Calculated properties

## rhombohedral TlBi₂ScO₆ (thallium bismuth scandium oxide) [R3]
DFT-r2SCAN results
calculated smallest direct gap: 2.97 eV
calculated band gap with SOC: 2.69 eV

## rhombohedral Li₄Sc₃PaS₈ (lithium scandium protactinium sulfide) [R3̄m]
DFT-r2SCAN results
net magnetization: 0.00 Bohr magnetons per atom

## rhombohedral W₆Cu₇ intermetallic [R3̄m]
PET-OMat-S (machine-learned potential) results
VRH shear modulus G: 81.56 GPa
aggregate Young's modulus Y (VRH): 218.7 GPa
C11: 346.6 GPa
C12: 195.6 GPa
C13: 158.1 GPa
C33: 346.6 GPa

## orthorhombic AsO₅RbTi [Pna2₁]
r2SCAN+D3 results
high-frequency dielectric constant: 3.60

## rhombohedral SeSr₂Te [R3m]
PET-OMAD-S (machine-learned potential) results
cell volume per atom: 33.1 Å3/atom

## orthorhombic TiTa₃B₄ (titanium tantalum boride) [Pmm2], +2.4% uniaxial strain along [001]
DFT-PBEsol results
cell volume per atom: 11.1 Å3/atom

## Ag2ZnZr2F14 [C2/m]
DFT-r2SCAN results
cohesive energy E_c: 4.57 eV per atom
mass per unit volume: 4.42 g cm⁻³

## tetragonal BaCl₂Hg₂O₂ [P4/mbm]
r2SCAN with spin–orbit coupling results
valence-band spin-splitting energy: 0.00 meV
coefficient α of the SOC-induced valence-band spin splitting: 0.00 eV Å
conduction-band spin splitting: 0.00 meV
CB spin-splitting coefficient α: 0.00 eV Å

## NbRuNiAl [I-4m2], at 4 GPa
MVS results
electronic density of states near the Fermi level (within about 0.2 eV): 0.650 states/eV per atom
average v_F: 2.417 10⁵ m/s

## trigonal Ac₃N₈P₂Pa [P3̄m1]
r2SCAN with spin–orbit coupling results
valence-band spin-splitting energy: 0.00 meV
coefficient α of the SOC-induced valence-band spin splitting: 0.00 eV Å
conduction-band spin splitting: 0.00 meV
CB spin-splitting coefficient α: 0.00 eV Å

## tetragonal Sr₂Pt₄AgBi₃ intermetallic [P4̄m2]
PET-MAD-S 1.6 (machine-learned potential) results
remark: doubtful: it relaxed to a cell whose proportions differ from the given one's by over 8%
cell volume per atom: 24.5 Å3/atom

## Ca2YO3 [Immm]
r2SCAN with the coupling to phonons results
γ (r2SCAN, with SOC correction if any): 4.50 mJ/(mol K²)

## (100) monoclinic O₂Te surface [C2], top layer O, then Te, from the bulk band edges
DFT-r2SCAN results
E_vac − E_VBM: 6.53 eV

## amorphous Sn₀.₄₅Si₀.₂₉Ga₀.₂₆O₁.₈₇
r2SCAN+rVV10 results
remark: a learned potential made the glass; this method failed its lab check; its conductivities tend to be low
Allen-Feldman thermal conductivity at room temperature: 0.649 W/(m·K)
thermal diffusivity α at room temperature: 0.294 mm²/s

## tetragonal Cl₄Cs₂O₂Ru [I4/mmm]
DFT (LDA) results
formation energy from the elements: -1.51 eV per atom

## Ga₂O₃ (gallium oxide), migration of the Pt interstitial, β-phase, q=0
RPA+ on r2SCAN's orbitals results
remark: this method missed its lab check
migration energy along the [0 1 0] direction: 0.90 eV

## rhombohedral Na₄Sm₃TmS₈ (sodium samarium thulium sulfide) [R3̄m]
DFT-HSE06 results
remark: 4f levels left out
calculated bandgap: 3.09 eV

## La3BiO3 [C2/m]
r2SCAN with spin–orbit coupling results
remark: The undoped crystal's own electrons and holes change the coefficient by 10 μV/K or more up to 10¹⁸ per cm³ at 600 K and up to 10¹⁹ at 900 K, and the second set's often at heavier doping and lower temperature too. Those values hang on the gap, and on giving electrons and holes the same relaxation time. r2SCAN usually makes a gap too narrow. HSE06 gives these bands a gap of 0.89 eV
σ/τ at zero doping and T = 600 K: 0.022 ×10¹⁸ per Ω m s
σ/τ at zero doping and T = 900 K: 0.37 ×10¹⁸ per Ω m s

## monoclinic C₂₄H₁₆S₂ [P2₁/c], at 1 GPa
r2SCAN+D3(BJ) results
calculated minimum direct band gap: 1.909 eV

## LaNiAl [P-62m]
DFT-r2SCAN results
cell volume per atom: 20.1 Å3/atom

## orthorhombic Pb₃O₄ (lead oxide) [Pbam]
DFT-r2SCAN results
mass per unit volume: 9.55 g cm⁻³
energy relative to the most stable decomposition products: 35 meV per atom
cohesive energy E_c: 3.96 eV per atom
observed: Pb3O4 (P42/mbc): density 9070 kg/m³ (293 K); Pb3O4 (tetragonal, P42/mbc): cohesive energy 3.3927 eV per atom (0 K)

## Au2In3Bi2 [Fmm2]
SevenNet-0 (machine-learned potential) results
remark: doubtful: it relaxed to a cell whose proportions differ from the given one's by over 8%
cell volume per atom: 25.9 Å3/atom

## tetragonal Cd₂STe [P4̄m2], p-type conduction
r2SCAN with spin–orbit coupling results
remark: The undoped crystal's own electrons and holes change the coefficient by 10 μV/K or more up to 10¹⁸ per cm³ at 900 K, and the second set's often at heavier doping and lower temperature too. Those values hang on the gap, and on giving electrons and holes the same relaxation time. r2SCAN usually makes a gap too narrow. HSE06 gives these bands a gap of 1.15 eV
peak relaxation-time-normalized power factor at room temperature with S at least 100 μV K⁻¹ in absolute value: 4.1 ×10¹⁰ W/(m K² s)

## NbAu2 [P6/mmm]
PBEsol+SOC results
lowest zone-centre optic mode frequency (negative when imaginary): 58.94 cm^-1